Simulation summary

r2SCAN0 run on titanium chloride TiCl4 (P2_1/c, no. 14) finished: cell volume V (Z = 4) = 645.2 Å³
r2SCAN+rVV10 run on Ti4NbCo5 intermetallic (P4/mmm, no. 123) finished: cell volume V (Z = 1) = 134.8 Å³, volume per atom = 13.48 Å³
PBEsol run on magnesium cadmium sulfide MgCdS2 (Pmmn, no. 59) finished: cell volume V = 149.0 Å³, number of atoms in the cell = 8
PBE run on PtS (P42/mmc) finished: cell volume V (Z = 2) = 76.10 Å³
PBEsol run on HfGe2SiO8 (Pm, no. 6) finished: cell volume V = 117.2 Å³, number of formula units Z = 1
LAK run on Cd3Pb intermetallic (R-3m, no. 166) finished: cell volume V (hexagonal axes, 12 atoms) = 334.8 Å³
PBEsol run on rubidium cobalt hydride Rb3CoH6 (Fm-3m, no. 225) finished: cell volume V = 597.1 Å³, number of formula units Z = 4, volume per atom = 14.93 Å³
PBE run on tantalum niobium carbide TaNbC2 (P-6m2, no. 187) finished: cell volume V = 46.37 Å³, number of formula units Z = 1
PBE run on Fe2CoNi2 intermetallic (Cm, no. 8) finished: cell volume V = 112.7 Å³, number of formula units Z = 2
PBEsol run on Hg2Cd4S3Se3 (P3m1, no. 156) finished: cell volume V = 319.2 Å³, number of atoms in the cell = 12, volume per atom = 26.60 Å³
RPBE run on osmium telluride OsTe2 (Pa-3, no. 205) finished: cell volume V = 275.5 Å³, number of formula units Z = 4, volume per atom = 22.96 Å³
HISS run on Ag2Ga2GeO6 (C2/m) finished: cell volume V (22 atoms) = 274.8 Å³
rVV10 run on C2H4Te2 (Pna2_1, no. 33) finished: cell volume V (32 atoms) = 538.6 Å³, volume per atom = 16.83 Å³
r2SCAN+U+rVV10 run on PbFe6(SO4)4(OH)12 (R-3m, no. 166) finished: cell volume V (hexagonal axes, 153 atoms) = 1542 Å³
PBEsol run on La2Pd2ZnSn intermetallic (Pc, no. 7) finished: cell volume V = 273.6 Å³, number of formula units Z = 2
r2SCAN run on mercury cadmium telluride HgCdTe2 (R3m, no. 160) finished: cell volume V (hexagonal axes, 12 atoms) = 424.4 Å³